First-principles data

We ran GGA-PBEsol on Y3AuCu2 (P4/mmm, No. 123) and found that its unit cell volume is 125.4 Å³, its number of formula units Z is 1 and its volume per atom is 20.90 Å³.

We ran GGA-PBEsol on BaSnS3 (P4mm, No. 99) and found that its unit-cell volume (Z = 1) is 134.6 Å³.

We ran PET-OMAD-S (machine-learned potential) on Ru3PdAl4 (Im-3m) and found that its unit cell volume is 211.9 Å³ and its number of atoms in the cell is 16.

When Y2MnCo2Ni (C2/m, No. 12) is calculated with r²SCAN, the unit cell volume is 193.8 Å³ and the number of atoms in the cell is 12.

When PdSiS4 (C2/m, No. 12) is calculated with optB86b-vdW, the unit-cell volume (12 atoms) is 221.8 Å³ and the volume per atom is 18.49 Å³.

When Mg2PN3 (Cmc21, No. 36) is calculated with r²SCAN, the conventional cell volume is 258.7 Å³ and the number of atoms in the cell is 24.

When Cu2ZnSnS4 (Pc) is calculated with r²SCAN, the conventional cell volume is 317.4 Å³ and the number of atoms in the cell is 16.

We ran LDA on AgGaCl3Br (P1, No. 1) and found that its unit cell volume (Z = 1) is 153.8 Å³ and its volume per atom is 25.63 Å³.

We ran GGA-PBEsol on cubic BaF2 and found that its conventional cell volume is 230.4 Å³, its number of atoms in the cell is 12 and its volume per atom is 19.20 Å³.

When BeHgS2 (P-4m2) is calculated with GGA-PBEsol, the unit-cell volume (4 atoms) is 76.06 Å³.

We ran r²SCAN+rVV10 on MoRu2Co (P-6m2, No. 187) and found that its unit cell volume (4 atoms) is 53.58 Å³ and its volume per atom is 13.39 Å³.

We ran SG4 on In2B3As2Sb3 (R3m, No. 160) and found that its volume of the conventional unit cell (hexagonal axes, 30 atoms) is 630.8 Å³ and its volume per atom is 21.03 Å³.

When WCo7 (Pmm2, No. 25) is calculated with GGA-PBE, the cell volume (Z = 1) is 91.34 Å³ and the volume per atom is 11.42 Å³.

We ran HSE06 on NaGaO2 (R-3m, No. 166) and found that its volume of the conventional unit cell (hexagonal axes) is 147.2 Å³ and its number of formula units Z is 3.

We ran MACE-MPA-0 (machine-learned potential) on Ti2Cu4Ni2B (I4/mmm, No. 139) and found that its cell volume V is 220.4 Å³ and its number of formula units Z is 2.

When ZnBeTe2 (Pna21, No. 33) is calculated with r²SCAN+rVV10, the unit cell volume is 403.0 Å³ and the number of formula units Z is 4.

We ran r²SCAN on Cu4Zn5 (I4/mmm, No. 139) and found that its cell volume is 228.3 Å³ and its number of formula units Z is 2.

We ran r²SCAN+rVV10 on Ga2SiTe5 (P43, No. 78) and found that its unit cell volume is 1050 Å³ and its number of formula units Z is 4.

When Cu2MnGeS4 (I-4) is calculated with HISS, the unit cell volume (16 atoms) is 310.1 Å³.

When Cs2GeCl2Br2 (I4/mmm, No. 139) is calculated with SevenNet-0 (machine-learned potential), the volume of the conventional unit cell (14 atoms) is 512.1 Å³ and the volume per atom is 36.58 Å³.

We ran PET-OMat-S (machine-learned potential) on SrMoO4 (Cmcm, No. 63) and found that its unit cell volume is 414.8 Å³ and its number of formula units Z is 4.

We ran HSE06 on RbLa(O2)2 (I-42d, No. 122) and found that its unit-cell volume (24 atoms) is 443.8 Å³ and its volume per atom is 18.49 Å³.

We ran LDA on Ga5Al2P3Sb4 (R3m, No. 160) and found that its volume of the conventional unit cell (hexagonal axes) is 1022 Å³ and its number of formula units Z is 3.

When TiMoAl4 (F222, No. 22) is calculated with GGA-PBE, the unit cell volume is 384.2 Å³ and the number of atoms in the cell is 24.

We ran r²SCAN on SrCu2F6 (C2/m, No. 12) and found that its volume of the conventional unit cell is 257.6 Å³ and its number of atoms in the cell is 18.

We ran vdW-DF2 on IrPd7 (Fm-3m) and found that its unit cell volume (Z = 4) is 536.7 Å³.

We ran SevenNet-0 (machine-learned potential) on Mg2TiSiO6 (R3, No. 146) and found that its volume of the conventional unit cell (hexagonal axes) is 293.5 Å³ and its number of formula units Z is 3.

When HgZn3Se2Te2 (Cm) is calculated with LDA, the unit cell volume (16 atoms) is 426.6 Å³.

When FeSO3F (P21/c, No. 14) is calculated with PBE+U, the conventional cell volume is 309.4 Å³ and the number of atoms in the cell is 24.

When AgH4C2N3Se2 (P21/c) is calculated with r²SCAN+D3(BJ), the volume of the unit cell is 648.6 Å³ and the number of atoms in the cell is 48.

When Mo5Ni2 (C2/m, No. 12) is calculated with PET-OMat-S (machine-learned potential), the unit cell volume is 203.0 Å³ and the number of formula units Z is 2.

We ran r²SCAN on zinc-blende BeS (F-43m) and found that its unit cell volume (Z = 4) is 115.7 Å³.